First-principles data

compound & space group & method & states at the Fermi level [per eV per atom] \\
\hline
MgHfZr$_2$N$_4$ & P2/m & DFT-r2SCAN & 0.22 \\
Zr$_3$NiRu$_2$Ga$_3$ & P$\bar{6}$2m & DFT-r2SCAN & 0.63 \\